NiPt₄S₅ (space group No. 131) by r2SCAN → conventional cell volume 361.6 Å³, number of atoms in the cell 20
RuVCoGa (space group No. 216) by HSE06 → conventional cell volume 204.9 Å³, number of formula units Z 4, volume per atom 12.80 Å³
CaLuPd₂ (space group No. 123) by r2SCAN → conventional cell volume (4 atoms) 83.68 Å³, volume per atom 20.92 Å³
LaHCl₂ (space group No. 194) by r²SCAN+rVV10 → conventional cell volume 180.9 Å³, number of atoms in the cell 8, volume per atom 22.61 Å³